When francium osmium fluoride (FrOsF6) (R-3, #148) is calculated with r2SCAN meta-GGA (remark: other calculations of this phase find no net moment), the total spin moment is 3.00 μB per formula unit.